Formula	Symmetry	Functional	Antiferromagnetic ordering temperature [K]	Mean-field ordering temperature [K]	Paramagnetic Curie–Weiss temperature [K]	Magnon energy bandwidth [meV]	Maximum magnon propagation speed [km/s]
Sr$_{2}$CoRhO$_{5}$ (strontium cobalt rhodium oxide)	Cmc2$_{1}$, no. 36	r2SCAN	90	371	-315	53	25